DFT results

r2SCAN run on Zr2SiGeO8 (I-4m2) finished: unit cell volume = 273.4 Å³, number of formula units Z = 2
optB86b-vdW run on triclinic HfBrCl4 (P-1) finished: unit cell volume (12 atoms) = 349.4 Å³, volume per atom = 29.12 Å³